First-principles data

PtPd2Te3Se3 (space group R3) was studied in PBEsol+DMFT, where its electronic heat capacity coefficient γ equals 9.432 mJ/(mol K²).
Fe3Sc2Si (space group #194) was studied in PBEsol+DMFT, where its electronic heat capacity coefficient γ equals 97.68 mJ/(mol K²).
Ni2Cu4Pt (space group #2) was studied in PBEsol+DMFT, where its electronic heat capacity coefficient γ equals 18.305 mJ/(mol K²).
Within PBEsol+DMFT, NiCu (space group #187) ((1,1) superlattice) is found to have an electronic heat capacity coefficient γ of 7.688 mJ/(mol K²).
Within PBEsol+DMFT, Co5NiGe3 (space group #193) (under 2 GPa) is found to have an electronic heat capacity coefficient γ of 45.045 mJ/(mol K²).
Within PBEsol+DMFT, the (010) surface plane of AlGa2Ru3 (space group #65) (slab thickness = 12.7 Å) is found to have an electronic heat capacity coefficient γ of 19.854 mJ/(mol K²).
Within PBEsol+DMFT, IrRh4La2As3 (space group #115) is found to have an electronic heat capacity coefficient γ of 27.71 mJ/(mol K²).
Within PBEsol+DMFT, Mo2Hf2C3 (space group #166) is found to have an electronic heat capacity coefficient γ of 8.645 mJ/(mol K²).
Within PBEsol+DMFT, Al2RhW (space group #65) is found to have an electronic heat capacity coefficient γ of 4.240 mJ/(mol K²).
Within PBEsol+DMFT, the (100) surface of La2Rh2In (space group P4/mbm) (3.8 Å film) is found to have an electronic heat capacity coefficient γ of 7.130 mJ/(mol K²).
Within PBEsol+DMFT, PdCaSi (space group #129) is found to have an electronic heat capacity coefficient γ of 4.110 mJ/(mol K²).
Ni2SSe (space group #115) (in the Pt2SSe lattice) was studied in PBEsol+DMFT, where its electronic heat capacity coefficient γ equals 46.16 mJ/(mol K²).